At the r²SCAN level, Ti3Ni12Al [P4/mmm] shows a principal component of the electric field gradient at the aluminum site of -0.05 ×10²¹ V/m², a (V_xx − V_yy)/V_zz at the Al site of 0.00, an Al quadrupolar coupling constant C_Q (absolute value) of 0.176 MHz and a highest nuclear quadrupole resonance frequency of aluminum of 0.053 MHz.

At the r²SCAN+U level, Sr3YCr2O8 [P1] shows a principal component of the electric field gradient at the yttrium site of -7.40 ×10²¹ V/m² and a (V_xx − V_yy)/V_zz at the Y site of 0.42.

According to r²SCAN+rVV10, C10H8N2S [P-1] has a principal component of the electric field gradient at the sulfur site of -22.7 ×10²¹ V/m², a (V_xx − V_yy)/V_zz at the S site of 0.82, a S quadrupolar coupling constant C_Q (absolute value) of 38.0 MHz and a highest nuclear quadrupole resonance frequency of sulfur of 21.0 MHz.

At the r²SCAN level, Cs4Au3 [I-43d] shows a principal component of the electric field gradient at the cesium site of -2.65 ×10²¹ V/m², a (V_xx − V_yy)/V_zz at the Cs site of 0.00, a Cs quadrupolar coupling constant C_Q (absolute value) of 0.220 MHz and a highest nuclear quadrupole resonance frequency of cesium of 0.047 MHz.

At the r²SCAN level, MgTi2Pt2CuZn2 [P-4m2] shows a principal component of the electric field gradient at the magnesium site of 0.09 ×10²¹ V/m², a (V_xx − V_yy)/V_zz at the Mg site of 0.00, a Mg quadrupolar coupling constant C_Q (absolute value) of 0.435 MHz, a highest nuclear quadrupole resonance frequency of magnesium of 0.130 MHz, a principal component of the electric field gradient at the titanium site of 0.10 ×10²¹ V/m² and a (V_xx − V_yy)/V_zz at the Ti site of 0.50.

At the r²SCAN+U level, MgCrF6 [P312] shows a principal component of the electric field gradient at the magnesium site of -0.33 ×10²¹ V/m², a (V_xx − V_yy)/V_zz at the Mg site of 0.00, a Mg quadrupolar coupling constant C_Q (absolute value) of 1.57 MHz, a highest nuclear quadrupole resonance frequency of magnesium of 0.470 MHz, a principal component of the electric field gradient at the chromium site of 10.3 ×10²¹ V/m² and a (V_xx − V_yy)/V_zz at the Cr site of 0.00.

At the r²SCAN+rVV10 level, HgAl2TeSe3 [P1] shows a principal component of the electric field gradient at the tellurium site of -23.4 ×10²¹ V/m² and a (V_xx − V_yy)/V_zz at the Te site of 0.37.

According to r²SCAN, BaSc2F8 [C2/m] has a principal component of the electric field gradient at the barium site of 1.55 ×10²¹ V/m², a (V_xx − V_yy)/V_zz at the Ba site of 0.95, a Ba quadrupolar coupling constant C_Q (absolute value) of 8.84 MHz, a highest nuclear quadrupole resonance frequency of barium of 5.04 MHz, a principal component of the electric field gradient at the scandium site of 1.28 ×10²¹ V/m² and a (V_xx − V_yy)/V_zz at the Sc site of 0.49.

At the r²SCAN level, K2Cu2MgSe4 [C2/m] shows a principal component of the electric field gradient at the potassium site of -1.11 ×10²¹ V/m², a (V_xx − V_yy)/V_zz at the K site of 0.26, a K quadrupolar coupling constant C_Q (absolute value) of 1.61 MHz, a highest nuclear quadrupole resonance frequency of potassium of 0.816 MHz, a principal component of the electric field gradient at the copper site of -4.00 ×10²¹ V/m² and a (V_xx − V_yy)/V_zz at the Cu site of 0.80.

According to r²SCAN, AlTa4Se8 [F-43m] has a principal component of the electric field gradient at the aluminum site of 0.00 ×10²¹ V/m², a principal component of the electric field gradient at the tantalum site of 3.59 ×10²¹ V/m², a (V_xx − V_yy)/V_zz at the Ta site of 0.00, a Ta quadrupolar coupling constant C_Q (absolute value) of 275 MHz and a highest nuclear quadrupole resonance frequency of tantalum of 59.0 MHz.

At the r²SCAN level, MgPt2Ga [I4/mmm] shows a principal component of the electric field gradient at the magnesium site of -0.90 ×10²¹ V/m², a (V_xx − V_yy)/V_zz at the Mg site of 0.00, a Mg quadrupolar coupling constant C_Q (absolute value) of 4.35 MHz, a highest nuclear quadrupole resonance frequency of magnesium of 1.31 MHz, a principal component of the electric field gradient at the gallium site of -1.39 ×10²¹ V/m² and a (V_xx − V_yy)/V_zz at the Ga site of 0.00.

According to r²SCAN, CaSc5 [Cm] has a principal component of the electric field gradient at the calcium site of 1.83 ×10²¹ V/m², a (V_xx − V_yy)/V_zz at the Ca site of 0.45, a Ca quadrupolar coupling constant C_Q (absolute value) of 1.80 MHz and a highest nuclear quadrupole resonance frequency of calcium of 0.378 MHz.

According to r²SCAN+rVV10, Pt2Bi2Te [P21/m] has a principal component of the electric field gradient at the tellurium site of 20.7 ×10²¹ V/m² and a (V_xx − V_yy)/V_zz at the Te site of 0.39.

At the r²SCAN level, Ta2Nb5 [R-3m] shows a principal component of the electric field gradient at the tantalum site of 2.59 ×10²¹ V/m², a (V_xx − V_yy)/V_zz at the Ta site of 0.00, a Ta quadrupolar coupling constant C_Q (absolute value) of 199 MHz and a highest nuclear quadrupole resonance frequency of tantalum of 42.6 MHz.

At the r²SCAN+rVV10 level, Pb2Te3 [C2/c] shows a principal component of the electric field gradient at the lead site of 11.3 ×10²¹ V/m² and a (V_xx − V_yy)/V_zz at the Pb site of 0.58.

According to r²SCAN, Y4Pt3Ag [Pm] has a principal component of the electric field gradient at the silver site of -9.07 ×10²¹ V/m² and a (V_xx − V_yy)/V_zz at the Ag site of 0.72.

According to r²SCAN, Au4GeBi [F-43m] has a principal component of the electric field gradient at the germanium site of 0.00 ×10²¹ V/m² and a principal component of the electric field gradient at the bismuth site of 0.00 ×10²¹ V/m².

According to r²SCAN+rVV10, PbB2Br8 [C2/c] has a principal component of the electric field gradient at the lead site of 9.37 ×10²¹ V/m², a (V_xx − V_yy)/V_zz at the Pb site of 0.79, a principal component of the electric field gradient at the boron site of -0.63 ×10²¹ V/m², a (V_xx − V_yy)/V_zz at the B site of 0.54, a B quadrupolar coupling constant C_Q (absolute value) of 0.618 MHz and a highest nuclear quadrupole resonance frequency of boron of 0.323 MHz.

At the r²SCAN level, Nb4InC2As [P-6m2] shows a principal component of the electric field gradient at the arsenic site of -4.23 ×10²¹ V/m², a (V_xx − V_yy)/V_zz at the As site of 0.00, an As quadrupolar coupling constant C_Q (absolute value) of 31.8 MHz and a highest nuclear quadrupole resonance frequency of arsenic of 15.9 MHz.

At the r²SCAN level, La2Fe2C2N [C2/m] shows a principal component of the electric field gradient at the carbon site of -0.93 ×10²¹ V/m², a (V_xx − V_yy)/V_zz at the C site of 0.99, a principal component of the electric field gradient at the nitrogen site of 1.42 ×10²¹ V/m², a (V_xx − V_yy)/V_zz at the N site of 0.60, a N quadrupolar coupling constant C_Q (absolute value) of 0.702 MHz and a highest nuclear quadrupole resonance frequency of nitrogen of 0.631 MHz.

At the r²SCAN level, SrW2Si2C [P4/mmm] shows a principal component of the electric field gradient at the strontium site of -5.93 ×10²¹ V/m², a (V_xx − V_yy)/V_zz at the Sr site of 0.00, a Sr quadrupolar coupling constant C_Q (absolute value) of 43.7 MHz, a highest nuclear quadrupole resonance frequency of strontium of 7.29 MHz, a principal component of the electric field gradient at the tungsten site of 43.3 ×10²¹ V/m² and a (V_xx − V_yy)/V_zz at the W site of 0.60.

At the r²SCAN level, Pd2AgBi [P4/mmm] shows a principal component of the electric field gradient at the palladium site of -1.46 ×10²¹ V/m², a (V_xx − V_yy)/V_zz at the Pd site of 0.00, a Pd quadrupolar coupling constant C_Q (absolute value) of 23.2 MHz, a highest nuclear quadrupole resonance frequency of palladium of 6.97 MHz, a principal component of the electric field gradient at the silver site of 3.61 ×10²¹ V/m² and a (V_xx − V_yy)/V_zz at the Ag site of 0.00.

According to r²SCAN, La2PdCu [Amm2] has a principal component of the electric field gradient at the palladium site of 7.40 ×10²¹ V/m², a (V_xx − V_yy)/V_zz at the Pd site of 0.92, a Pd quadrupolar coupling constant C_Q (absolute value) of 118 MHz, a highest nuclear quadrupole resonance frequency of palladium of 31.7 MHz, a principal component of the electric field gradient at the copper site of 2.89 ×10²¹ V/m² and a (V_xx − V_yy)/V_zz at the Cu site of 0.87.

At the r²SCAN+rVV10 level, SrPuH2Cl8 [C2/m] shows a principal component of the electric field gradient at the strontium site of -6.24 ×10²¹ V/m², a (V_xx − V_yy)/V_zz at the Sr site of 0.70, a Sr quadrupolar coupling constant C_Q (absolute value) of 46.1 MHz, a highest nuclear quadrupole resonance frequency of strontium of 7.36 MHz, a principal component of the electric field gradient at the hydrogen site of 1.66 ×10²¹ V/m² and a (V_xx − V_yy)/V_zz at the H site of 0.04.

At the r²SCAN level, Y3ZnSn2 [Pnma] shows a principal component of the electric field gradient at the zinc site of -1.70 ×10²¹ V/m², a (V_xx − V_yy)/V_zz at the Zn site of 0.86, a Zn quadrupolar coupling constant C_Q (absolute value) of 5.01 MHz and a highest nuclear quadrupole resonance frequency of zinc of 1.36 MHz.

According to r²SCAN+rVV10, Cs3Ag2BiBr8 [P-3m1] has a principal component of the electric field gradient at the silver site of -11.3 ×10²¹ V/m², a (V_xx − V_yy)/V_zz at the Ag site of 0.00, a principal component of the electric field gradient at the bismuth site of -0.27 ×10²¹ V/m², a (V_xx − V_yy)/V_zz at the Bi site of 0.00, a Bi quadrupolar coupling constant C_Q (absolute value) of 2.74 MHz and a highest nuclear quadrupole resonance frequency of bismuth of 0.457 MHz.

At the r²SCAN+U level, MgNiCo3O8 [R-3m] shows a principal component of the electric field gradient at the magnesium site of 0.75 ×10²¹ V/m², a (V_xx − V_yy)/V_zz at the Mg site of 0.00, a Mg quadrupolar coupling constant C_Q (absolute value) of 3.59 MHz, a highest nuclear quadrupole resonance frequency of magnesium of 1.08 MHz, a principal component of the electric field gradient at the nickel site of -1.24 ×10²¹ V/m² and a (V_xx − V_yy)/V_zz at the Ni site of 0.00.

According to r²SCAN, SnMoO4 [I41md] has a principal component of the electric field gradient at the tin site of 7.54 ×10²¹ V/m², a (V_xx − V_yy)/V_zz at the Sn site of 0.19, a principal component of the electric field gradient at the molybdenum site of -9.19 ×10²¹ V/m², a (V_xx − V_yy)/V_zz at the Mo site of 0.53, a Mo quadrupolar coupling constant C_Q (absolute value) of 4.89 MHz and a highest nuclear quadrupole resonance frequency of molybdenum of 1.40 MHz.

According to r²SCAN, Pd3PtSb [C2/m] has a principal component of the electric field gradient at the antimony site of 8.39 ×10²¹ V/m², a (V_xx − V_yy)/V_zz at the Sb site of 0.63, a Sb quadrupolar coupling constant C_Q (absolute value) of 110 MHz and a highest nuclear quadrupole resonance frequency of antimony of 31.0 MHz.

According to r²SCAN, BaPtSn2 [Cmcm] has a principal component of the electric field gradient at the barium site of 9.24 ×10²¹ V/m², a (V_xx − V_yy)/V_zz at the Ba site of 0.98, a Ba quadrupolar coupling constant C_Q (absolute value) of 52.7 MHz, a highest nuclear quadrupole resonance frequency of barium of 30.3 MHz, a principal component of the electric field gradient at the tin site of 7.72 ×10²¹ V/m² and a (V_xx − V_yy)/V_zz at the Sn site of 0.29.

According to r²SCAN, Th2S5 [Pbcn] has a principal component of the electric field gradient at the thorium site of 16.2 ×10²¹ V/m², a (V_xx − V_yy)/V_zz at the Th site of 0.67, a Th quadrupolar coupling constant C_Q (absolute value) of 1221 MHz and a highest nuclear quadrupole resonance frequency of thorium of 341 MHz.

According to r²SCAN, Gd3SbO3 [C2/m] has a principal component of the electric field gradient at the antimony site of 3.22 ×10²¹ V/m², a (V_xx − V_yy)/V_zz at the Sb site of 0.80, a Sb quadrupolar coupling constant C_Q (absolute value) of 42.3 MHz and a highest nuclear quadrupole resonance frequency of antimony of 11.6 MHz.